First-principles data

DFT-r2SCAN gives Y6In2N (space group Fm-3m) a states at the Fermi level per eV per atom of its element (Y 4d) of 1.04, a states at the Fermi level per eV per atom of its element (In 5s) of 0.005, a states at the Fermi level per eV per atom of its element (In 5p) of 0.18 and a states at the Fermi level per eV per atom of its element (N 2p) of 0.14.
DFT-r2SCAN gives FeNi12Zn3 (space group P4/mmm) a states at the Fermi level per eV per atom of its element (Fe 3d) of 0.38, a states at the Fermi level per eV per atom of its element (Ni 3d) of 0.64 and a states at the Fermi level per eV per atom of its element (Zn 3d) of 0.027.
DFT-r2SCAN predicts that BaCoGe2 (space group Cmcm) has a states at the Fermi level per eV per atom of its element (Ba 5d) of 0.28, a states at the Fermi level per eV per atom of its element (Co 3d) of 0.57, a states at the Fermi level per eV per atom of its element (Ge 4s) of 0.019 and a states at the Fermi level per eV per atom of its element (Ge 4p) of 0.31.
DFT-r2SCAN predicts that La3ScMg2 (space group P4/mmm) has a states at the Fermi level per eV per atom of its element (La 5d) of 1.44, a states at the Fermi level per eV per atom of its element (La 4f) of 0.14 and a states at the Fermi level per eV per atom of its element (Sc 3d) of 1.35.
DFT-r2SCAN predicts that Sr2NiRh3As4 (space group P-4m2) has a states at the Fermi level per eV per atom of its element (Sr 4d) of 0.37, a states at the Fermi level per eV per atom of its element (Ni 3d) of 0.91, a states at the Fermi level per eV per atom of its element (Rh 4d) of 0.73, a states at the Fermi level per eV per atom of its element (As 4s) of 0.056 and a states at the Fermi level per eV per atom of its element (As 4p) of 0.42.
DFT-r2SCAN gives CaFe4B4 (space group P4_2/n) a states at the Fermi level per eV per atom of its element (Ca 3d) of 0.063, a states at the Fermi level per eV per atom of its element (Fe 3d) of 0.26 and a states at the Fermi level per eV per atom of its element (B 2p) of 0.046.
DFT-r2SCAN predicts that Sc3IrGaAl2Ge2 (space group Amm2) has a states at the Fermi level per eV per atom of its element (Ge 4p) of 0.062.
DFT-r2SCAN gives CaLaCuZn (space group F-43m) a states at the Fermi level per eV per atom of its element (Ca 3d) of 0.36, a states at the Fermi level per eV per atom of its element (La 5d) of 1.09, a states at the Fermi level per eV per atom of its element (La 4f) of 0.12, a states at the Fermi level per eV per atom of its element (Cu 3d) of 0.097 and a states at the Fermi level per eV per atom of its element (Zn 3d) of 0.008.
DFT-r2SCAN gives VWP2 (space group P-3m1) a states at the Fermi level per eV per atom of its element (V 3d) of 1.09, a states at the Fermi level per eV per atom of its element (W 5d) of 0.57 and a states at the Fermi level per eV per atom of its element (P 3p) of 0.060.
DFT-r2SCAN predicts that Mn2CoB2 (space group Cmmm) has a states at the Fermi level per eV per atom of its element (Mn 3d) of 0.46, a states at the Fermi level per eV per atom of its element (Co 3d) of 0.27 and a states at the Fermi level per eV per atom of its element (B 2p) of 0.17.
DFT-r2SCAN gives V6Mo5Cr (space group Cmmm) a states at the Fermi level per eV per atom of its element (V 3d) of 0.55, a states at the Fermi level per eV per atom of its element (Mo 4d) of 0.40 and a states at the Fermi level per eV per atom of its element (Cr 3d) of 0.59.
DFT-r2SCAN gives ordered Hf0.5Ti0.5Fe2 (space group F-43m) a states at the Fermi level per eV per atom of its element (Hf 5d) of 0.52, a states at the Fermi level per eV per atom of its element (Ti 3d) of 0.63 and a states at the Fermi level per eV per atom of its element (Fe 3d) of 0.41.
r2SCAN+rVV10 gives La6Ge3TeSe2 (space group C2/m) a states at the Fermi level per eV per atom of its element (La 5d) of 0.10, a states at the Fermi level per eV per atom of its element (La 4f) of 0.025, a states at the Fermi level per eV per atom of its element (Ge 4s) of 0.00, a states at the Fermi level per eV per atom of its element (Ge 4p) of 0.20, a states at the Fermi level per eV per atom of its element (Te 5s) of 0.00 and a states at the Fermi level per eV per atom of its element (Te 5p) of 0.045.
DFT-r2SCAN gives HfPdAg (space group C2/m) a states at the Fermi level per eV per atom of its element (Hf 5d) of 0.55, a states at the Fermi level per eV per atom of its element (Pd 4d) of 0.090 and a states at the Fermi level per eV per atom of its element (Ag 4d) of 0.031.
DFT-r2SCAN gives HfTi3C2As2 (space group P3m1) a states at the Fermi level per eV per atom of its element (Hf 5d) of 0.68, a states at the Fermi level per eV per atom of its element (Ti 3d) of 1.09, a states at the Fermi level per eV per atom of its element (C 2p) of 0.14, a states at the Fermi level per eV per atom of its element (As 4s) of 0.012 and a states at the Fermi level per eV per atom of its element (As 4p) of 0.50.
DFT-r2SCAN predicts that Cr2CoNi3 (space group P2/c) has a states at the Fermi level per eV per atom of its element (Cr 3d) of 0.92, a states at the Fermi level per eV per atom of its element (Co 3d) of 1.04 and a states at the Fermi level per eV per atom of its element (Ni 3d) of 0.83.